Computed values

HSE06+D3 predicts that KBiSc2Se6 (potassium bismuth scandium selenide) [Cm] has a volume of the unit cell (Z = 2) of 515.0 Å³.
HSE06 gives Hf3SnO8 (hafnium tin oxide) [P-1] a volume of the unit cell of 277.9 Å³ and a number of formula units Z of 2.
r²SCAN gives La3TiP5 [P63/mcm] a volume of the unit cell (Z = 2) of 387.5 Å³ and a volume per atom of 21.53 Å³.
r²SCAN predicts that intermetallic BaMg6Ga2 [P4/mmm] has a volume of the unit cell (Z = 1) of 219.4 Å³.